Computed values

WPdPt4 in Pmmm
functional: r2SCAN meta-GGA
field gradient Vzz (W): 5.16 ×10²¹ V/m²
field gradient's asymmetry (Pd): 0.88

YRh3Si2 in Imma, (110) surface, ending in half a plane of Rh over Si
functional: r2SCAN meta-GGA
tensile surface stress averaged over directions: 1.2 N/m

In3AlO6 (indium aluminum oxide) in R-3, no. 148, In-site vacancy (V_In)
functional: r²SCAN with HSE06 band edges
unpaired electrons (charge -2): 1
unpaired electrons (charge -3): 0.00

BaYRh4 intermetallic in F-43m, no. 216
functional: r2SCAN meta-GGA
absorption of a small sphere in water (400 to 700 nm): 15 μm²/μm³
absorption of a small sphere in water (700 to 1350 nm): 3.4 μm²/μm³

TiTaMoCo intermetallic in Imm2, no. 44
functional: r2SCAN meta-GGA
Poisson's ratio (Hill average): 0.344
longitudinal speed of sound in a polycrystal: 5.106 km/s
transverse speed of sound in a polycrystal: 2.491 km/s
elastic Debye temperature: 335.5 K

Cs2VH4F10 in P21/c, no. 14
functional: HSE06 hybrid DFT
theoretical least direct gap: 3.56 eV

CuInTeS in Cc
functional: r²SCAN + spin-orbit coupling
remark: The undoped crystal's own electrons and holes change the coefficient by 10 μV/K or more up to 10¹⁸ per cm³ at 600 K and up to 10¹⁹ at 900 K, and the second set's often at heavier doping and lower temperature too. Those values, of which some even have their sign reversed, hang on the gap, and on giving electrons and holes the same relaxation time. r2SCAN usually makes a gap too narrow. HSE06 gives these bands a gap of 1.00 eV
undoped Seebeck coefficient (best conducting, 300 K): -558 μV/K
undoped Seebeck coefficient (best conducting, 600 K): -272 μV/K
undoped Seebeck coefficient (best conducting, 900 K): -180 μV/K
undoped Seebeck coefficient (second, 300 K): -551 μV/K
undoped Seebeck coefficient (second, 600 K): -277 μV/K
undoped Seebeck coefficient (second, 900 K): -185 μV/K

NaPu5Br12 (sodium plutonium bromide) in C2/m, no. 12
functional: r²SCAN+rVV10
plasma frequency: 0.41 eV
rms Fermi velocity: 0.59 ×10⁵ m/s
resistivity times mean free path: 184 ×10⁻¹⁶ Ω m²
lowest plasma frequency: 0.04 eV
highest plasma frequency: 0.56 eV
resistivity times mean free path along best axis: 107 ×10⁻¹⁶ Ω m²

In5AlP4Bi2 in P3m1
functional: DFT (PBEsol)
density of states within about 0.4 eV of the Fermi level: 0.202 states/eV per atom
shear modulus (Hill average): 17.07 GPa
Young's modulus (Hill average): 46.26 GPa
elastic constant C11: 79.71 GPa
elastic constant C12: 39.21 GPa
elastic constant C13: 37.97 GPa

PtAg2Au intermetallic in R-3m, no. 166
functional: r2SCAN meta-GGA
shear modulus: 42.1 GPa
Young's modulus: 116 GPa
Poisson ratio: 0.37
density: 15.2 g/cm³
hydrostatic bulk modulus: 153 GPa
universal anisotropy index: 1.3

Hf6PdSe2 (hafnium palladium selenide) in P-62m, no. 189
functional: r2SCAN meta-GGA
nearest neighbours (Hf–Pd): 2.63 Å
nearest neighbours (Hf–Se): 2.81 Å

CaBi2Se4 (calcium bismuth selenide) in R-3m, no. 166
functional: r²SCAN + spin-orbit coupling
remark: The undoped crystal's own electrons and holes change the coefficient by 10 μV/K or more up to 10¹⁸ per cm³ at 600 K and up to 10¹⁹ at 900 K, and the second set's often at heavier doping and lower temperature too. Those values, of which some even have their sign reversed, hang on the gap, and on giving electrons and holes the same relaxation time. r2SCAN usually makes a gap too narrow. HSE06 gives these bands a gap of 0.58 eV
undoped carriers of each sign (300 K): 1.7e+15 per cm³
undoped carriers of each sign (600 K): 3.4e+17 per cm³
undoped carriers of each sign (900 K): 3e+18 per cm³

HfZr2S2Se2Te2 in Cm
functional: PET-OMat-S (machine-learned potential)
remark: doubtful: it includes the strain energy of another functional's geometry
formation energy: -1.26 eV/atom

LaTaN3 (lanthanum tantalum nitride) in Cm, no. 8, temp. 300 K
functional: r2SCAN meta-GGA
cubic forces at classical thermal displacements percent of harmonic: 14
four phonon percent of heat carrying phonons scattering: 4
tunnelling percent of conductivity: 3

LiScS2 (lithium scandium sulfide) in R-3m, no. 166
functional: r²SCAN shifted to the HSE06 gap
refractive index at 589 nm (across c): 2.64
refractive index at 589 nm (along c): 2.45

Pd5B2 in C2/c
functional: r2SCAN meta-GGA
highest phonon energy: 68 meV